DFT results

HSE06+BSE gives MgSnO2 (I4mm) (+1% biaxial strain in the (100) plane) a refractive index at λ = 589 nm from the Bethe–Salpeter equation of 2.347.

In experiments on unstrained Mg2SiO4 (olivine), the refractive index is 1.651 (at 589 nm, mean index). HSE06+BSE gives Mg2SiO4 (P-3m1) (-2.4% uniaxial strain along [1-100]) a refractive index at λ = 589 nm from the Bethe–Salpeter equation of 1.752.

HSE06+BSE gives PbClI (P-1, No. 2) a refractive index at λ = 589 nm from the Bethe–Salpeter equation of 2.684.

HSE06+BSE predicts that SrCaRuH$_{6}$ (F-43m, No. 216) has a refractive index at λ = 589 nm from the Bethe–Salpeter equation of 2.191.